Calculated properties

- trigonal MgSr<sub>2</sub>Zn<sub>6</sub> (P-3m1): r2SCAN ε<sub>2</sub> at 0.5 eV excluding the intraband (Drude) term 120, ε<sub>2</sub> at 0.75 eV excluding the intraband (Drude) term 80, ε<sub>2</sub> at 1 eV excluding the intraband (Drude) term 48, ε<sub>2</sub> at 1.25 eV excluding the intraband (Drude) term 29, ε<sub>2</sub> at 1.5 eV excluding the intraband (Drude) term 21, ε<sub>2</sub> at 2 eV excluding the intraband (Drude) term 12
- tetragonal BiCCaY<sub>2</sub> (P4/mmm): r2SCAN wavelength of the dip in reflectivity 560 nm, R at the reflectance dip 30 %
- CaLa2TiO6 (P21/c): r2SCAN highest polar LO phonon frequency 654 1/cm
- monoclinic Cd<sub>2</sub>PbSe<sub>3</sub>SrTe (Pm): PBEsol (remark: without LO-TO splitting) maximum zone-center phonon frequency (no LO-TO splitting) 198 1/cm